r2SCAN+rVV10 run on LiTlPb2I6 in R3 finished: V/N = 40.7 Å^3/atom
r2SCAN run on Zr3CoZn in C2/m finished: V/N = 19.1 Å^3/atom
PET-OMAD-S (machine-learned potential) run on tetragonal LuMo5 in P4/mmm, -1% uniaxial strain parallel to [100] finished: V/N = 16.5 Å^3/atom
r2SCAN run on tetragonal VNbWRu3 in P4mm finished: V/N = 14.7 Å^3/atom